DFT results

| Formula | Space group | Functional | Result |
|---|---|---|---|
| Mn₆SmGe₆ | P6/mmm | r2SCAN meta-GGA | volume of the conventional unit cell 192.0 Å³; number of formula units Z 1 |
| Fe₃Pt | R3̄m | PET-OMat-S (machine-learned potential) | volume of the conventional unit cell (hexagonal axes) 156.9 Å³; number of formula units Z 3 |
| HfK₂Cl₂I₄ | C2/m | rev-vdW-DF2 | volume of the conventional unit cell (Z = 2) 653.5 Å³ |
| GaPt₃ | I4/mcm | r2SCAN meta-GGA | volume of the conventional unit cell (Z = 4) 239.5 Å³; volume per atom 14.97 Å³ |
| FeB-type TiSi | Pnma | SCAN | volume of the conventional unit cell 117.4 Å³; number of atoms in the cell 8 |
| RhScLiP | F4̄3m | HSE06 hybrid DFT | volume of the conventional unit cell (Z = 4) 218.5 Å³; volume per atom 13.65 Å³ |
| Al₂In₂CdZnO₈ | Imm2 | MACE-MPA-0 (machine-learned potential) | volume of the conventional unit cell 337.3 Å³; number of formula units Z 2 |
| PbBaTe₂ | P4/mmm | HSE06 hybrid DFT | volume of the conventional unit cell (Z = 1) 157.1 Å³ |
| Ni₃CuO₄ | I4/mmm | r2SCAN meta-GGA | volume of the conventional unit cell (16 atoms) 145.6 Å³ |
| Pt₂VTi | P4/mmm | r2SCAN meta-GGA | volume of the conventional unit cell (4 atoms) 59.44 Å³ |
| Ba4Mn4(P2NO6)(P2O7)3 | P1 | r2SCAN+U | volume of the conventional unit cell (44 atoms) 584.3 Å³ |
| Sn3SSeTe | Imm2 | SG4 | volume of the conventional unit cell (12 atoms) 319.3 Å³ |